First-principles data

When tetragonal Al₂SnSe (I-42d, #122) is calculated with r²SCAN, the volume of the unit cell is 430.6 Å³, the number of atoms in the cell is 16 and the volume per atom is 26.91 Å³.
When orthorhombic BaSrPt₂Te₂ (Imm2, #44) is calculated with PET-MAD-S 1.6+D3(BJ) (machine-learned potential), the volume of the unit cell is 659.3 Å³, the number of formula units Z is 4 and the volume per atom is 27.47 Å³.
When monoclinic SrNiRu₂O₈ (C2/m, #12) is calculated with r2SCAN+U, the volume of the unit cell is 350.9 Å³ and the number of formula units Z is 2.
When tetragonal RbNa₂ReO₄ (I-4, #82) is calculated with r²SCAN, the volume of the unit cell is 266.5 Å³ and the number of atoms in the cell is 16.
When tetragonal ScMg₅Au₄ (P4/m, #83) is calculated with r²SCAN, the volume of the unit cell is 186.0 Å³ and the number of atoms in the cell is 10.
We ran GGA-PBEsol on tetragonal PtF₂ (P4₂/mnm, #136) (remark: doubtful: a missing or small moment may come from starting with too little spin, or none) and found that its volume of the unit cell is 82.92 Å³, its number of atoms in the cell is 6 and its volume per atom is 13.82 Å³.
When W2GeSiO8 (Cmm2) is calculated with GGA-PBE, the volume of the unit cell is 243.6 Å³ and the number of formula units Z is 2.
When Al3Ga3As4Sb2 (Cm) is calculated with GGA-PBE, the volume of the unit cell is 614.9 Å³ and the number of formula units Z is 2.